Formula; Space group; Theory; Result
orthorhombic RuTmSi; Pnma; r2SCAN; volume of the conventional unit cell (12 atoms) 207.0 Å³
hexagonal gallium phosphide; -; MACE-MPA-0 (machine-learned potential); "volume of the conventional unit cell 83.96 Å³; number of formula units Z 2; volume per atom 20.99 Å³"
KNbO3; P4mm; PBE+D3(BJ); "volume of the conventional unit cell (Z = 1) 65.25 Å³; volume per atom 13.05 Å³"
rhombohedral PdMnLa2O6; R-3; r2SCAN; "volume of the conventional unit cell (hexagonal axes) 373.2 Å³; number of formula units Z 3"
orthorhombic ScSbO4; Cmmm; r2SCAN; volume of the conventional unit cell (Z = 2) 142.9 Å³
cubic InCuNiHf; F-43m; HSE06; "volume of the conventional unit cell (Z = 4) 250.8 Å³; volume per atom 15.67 Å³"
triclinic Mo2RuTe4; P-1; r2SCAN+rVV10; "volume of the conventional unit cell 353.8 Å³; number of atoms in the cell 14"
monoclinic Pd2PSb2Cl; P2_1; PET-OMat-S (machine-learned potential); "volume of the conventional unit cell 252.7 Å³; number of formula units Z 2"
trigonal Ta2GeC; P3m1; r2SCAN+SOC; "volume of the conventional unit cell (4 atoms) 68.12 Å³; volume per atom 17.03 Å³"
tetragonal Bi4Pb2CdBe; I-4; r2SCAN; "volume of the conventional unit cell 573.0 Å³; number of atoms in the cell 16"
monoclinic SnAu2Ag2; Cm; PET-OMat-S (machine-learned potential); "volume of the conventional unit cell 191.1 Å³; number of atoms in the cell 10"
cubic hafnium oxide; Fm-3m; PW91; "volume of the conventional unit cell 131.9 Å³; number of atoms in the cell 12"
cubic AlPd2Mg; Fm-3m; r2SCAN; "volume of the conventional unit cell 238.9 Å³; number of formula units Z 4; volume per atom 14.93 Å³"
Y2PdInSn4; P4/mmm; PBEsol; "volume of the conventional unit cell 182.3 Å³; number of atoms in the cell 8"
tetragonal tantalum phosphide; I4_1md; r2SCAN; "volume of the conventional unit cell 126.1 Å³; number of atoms in the cell 8"
NaCuSe; P4/nmm; HSE06; "volume of the conventional unit cell 114.4 Å³; number of formula units Z 2"
tetragonal Ta2GeSi3; P4/nmm; TM; "volume of the conventional unit cell 176.3 Å³; number of formula units Z 2"
tetragonal Fe2Sr2OS2Cl2; I4/mmm; MACE-MPA-0 (machine-learned potential); "volume of the conventional unit cell (18 atoms) 373.9 Å³; volume per atom 20.77 Å³"
rhombohedral aluminum tantalate; R-3m; PBE; volume of the conventional unit cell (hexagonal axes, Z = 3) 174.7 Å³
clausthalite (lead selenide); -; LDA; "volume of the conventional unit cell 219.1 Å³; number of atoms in the cell 8"
hexagonal InTi2N; P6_3/mmc; PET-OMat-S (machine-learned potential); "volume of the conventional unit cell 116.8 Å³; number of atoms in the cell 8"
tetragonal oxygen; P4_12_12; optB86b-vdW; "volume of the conventional unit cell 140.4 Å³; number of atoms in the cell 8"
monoclinic Ti3Se2S4; C2/m; HSE06+D3(BJ); "volume of the conventional unit cell 337.7 Å³; number of atoms in the cell 18; volume per atom 18.76 Å³"
trigonal Sn2SrTe3; P-3m1; rVV10+SOC; volume of the conventional unit cell (Z = 1) 212.8 Å³